When Zr4GaSn (space group P4/mcc) is calculated with r²SCAN, the interband ε2 (3 eV) is 13 and the interband ε2 (5 eV) is 9.6.
When MoFeCo6 (space group P4/mmm) is calculated with r²SCAN, the interband ε2 (3 eV) is 24 and the interband ε2 (5 eV) is 6.0.
We ran r²SCAN on TmNi2P2 (space group I4/mmm) and found that its interband ε2 (0.5 eV) is 12, its interband ε2 (0.75 eV) is 28, its interband ε2 (1 eV) is 28, its interband ε2 (1.25 eV) is 32, its interband ε2 (1.5 eV) is 19 and its interband ε2 (2 eV) is 12.
When Zr6Ni16Al7 (space group Fm-3m) is calculated with r²SCAN, the interband ε2 (3 eV) is 14 and the interband ε2 (5 eV) is 7.6.
We ran r²SCAN on CaAg2Ga5 (space group Immm) and found that its interband ε2 (0.5 eV) is 71, its interband ε2 (0.75 eV) is 42, its interband ε2 (1 eV) is 50, its interband ε2 (1.25 eV) is 52, its interband ε2 (1.5 eV) is 45 and its interband ε2 (2 eV) is 31.
We ran r²SCAN on Nb2PtSn (space group P4/mmm) and found that its interband ε2 (0.5 eV) is 89, its interband ε2 (0.75 eV) is 60, its interband ε2 (1 eV) is 35, its interband ε2 (1.25 eV) is 33, its interband ε2 (1.5 eV) is 26 and its interband ε2 (2 eV) is 19.
We ran r²SCAN on Na3Cd4F12 (space group Im-3) and found that its interband ε2 (3 eV) is 0.07 and its interband ε2 (5 eV) is 0.01.
We ran r²SCAN on Pd4Ga3Al (space group R3) and found that its interband ε2 (0.5 eV) is 32, its interband ε2 (0.75 eV) is 46, its interband ε2 (1 eV) is 29, its interband ε2 (1.25 eV) is 23, its interband ε2 (1.5 eV) is 21 and its interband ε2 (2 eV) is 24.
When Sc5Ir4Ag (space group P4/mmm) is calculated with r²SCAN, the interband ε2 (3 eV) is 7.5 and the interband ε2 (5 eV) is 17.
When Ag2AuGe (space group F-43m) is calculated with r²SCAN, the interband ε2 (3 eV) is 14 and the interband ε2 (5 eV) is 4.9.
When Ti4ZnGaC2 (space group P-6m2) is calculated with r²SCAN, the interband ε2 (3 eV) is 13 and the interband ε2 (5 eV) is 11.
We ran r²SCAN on VFeRuZn (space group F-43m) and found that its interband ε2 (3 eV) is 20 and its interband ε2 (5 eV) is 8.7.
When Ba2Pd6GaB (space group R-3m) is calculated with r²SCAN, the interband ε2 (0.5 eV) is 36, the interband ε2 (0.75 eV) is 29, the interband ε2 (1 eV) is 30, the interband ε2 (1.25 eV) is 21, the interband ε2 (1.5 eV) is 14 and the interband ε2 (2 eV) is 20.
We ran r²SCAN on Nb2Ga3Al4 (space group C2/m) and found that its interband ε2 (3 eV) is 27 and its interband ε2 (5 eV) is 17.
We ran r²SCAN on CaAl (space group Pmmn) and found that its interband ε2 (3 eV) is 11 and its interband ε2 (5 eV) is 4.4.
When Ta2Rh4Zn3 (space group C2/m) is calculated with r²SCAN, the interband ε2 (0.5 eV) is 45, the interband ε2 (0.75 eV) is 36, the interband ε2 (1 eV) is 30, the interband ε2 (1.25 eV) is 22, the interband ε2 (1.5 eV) is 24 and the interband ε2 (2 eV) is 25.